{"formula": "AlHfTaO6", "sg": "P21/c", "xc": "r²SCAN", "net magnetic moment [μB/formula unit]": 0.00}
{"formula": "In31SbSe32S16", "sg": "Cm", "xc": "HSEsol", "net magnetic moment [μB/formula unit]": 0.00}
{"formula": "HfAl4", "sg": "I4/m", "xc": "r²SCAN", "net magnetic moment [μB/formula unit]": 0.00}
{"formula": "ZrRu2N3", "sg": "I4/mmm", "xc": "rSCAN", "remark": "another spin order may be lower", "net magnetic moment [μB/formula unit]": 1.43}
{"formula": "ZnGa2TeS3", "sg": "P2/m", "xc": "r²SCAN+rVV10", "net magnetic moment [μB/formula unit]": 0.00}
{"formula": "Li2Sr3(O2)4", "sg": "C2/m", "xc": "HSE", "net magnetic moment [μB/formula unit]": 0.00}
{"formula": "ziesite (Cu2V2O7)", "xc": "r²SCAN", "net magnetic moment [μB/formula unit]": 0.00}
{"formula": "NaBi4Te7", "sg": "P-3m1", "xc": "r²SCAN+rVV10", "net magnetic moment [μB/formula unit]": 0.00}
{"formula": "MnSnNi6", "sg": "Fm-3m", "xc": "rSCAN", "remark": "another spin order may be lower", "net magnetic moment [μB/formula unit]": 6.11}
{"formula": "MoReO4Cl2", "sg": "P21/m", "xc": "r²SCAN+rVV10", "net magnetic moment [μB/formula unit]": 0.00}
{"formula": "W3P", "sg": "I-42m", "xc": "r²SCAN", "net magnetic moment [μB/formula unit]": 0.00}
{"formula": "Ge2SbO6", "sg": "P42/mnm", "xc": "r²SCAN+rVV10", "net magnetic moment [μB/formula unit]": 0.00}
{"formula": "La4Ni2ThTe8", "sg": "I-4", "xc": "r²SCAN+rVV10", "net magnetic moment [μB/formula unit]": 0.00}
{"formula": "Eu4P2O", "sg": "I4/mmm", "xc": "r²SCAN+rVV10", "net magnetic moment [μB/formula unit]": 28.0}
{"formula": "CaLa3Si2I4", "sg": "Pm", "xc": "r²SCAN", "net magnetic moment [μB/formula unit]": 0.00}
{"formula": "Ti2Ni3", "sg": "Cmcm", "xc": "r²SCAN", "net magnetic moment [μB/formula unit]": 0.00}